PET-MAD-S 1.6+D3(BJ) (machine-learned potential) predicts that Sr2TeH2 (I4/mmm, #139) has a volume of the unit cell (10 atoms) of 219.9 Å³.
PBEsol+D3(BJ) gives CsLiSnCl6 (P312) a cell volume V of 267.3 Å³, a number of formula units Z of 1 and a volume per atom of 29.70 Å³.
HISS+SOC gives Ta2Ru2RhCo3 (C2/m, #12) a conventional cell volume (16 atoms) of 212.1 Å³ and a volume per atom of 13.26 Å³.
rev-vdW-DF2 gives N2O (Pnma, #62) a conventional cell volume of 192.1 Å³ and a number of atoms in the cell of 12.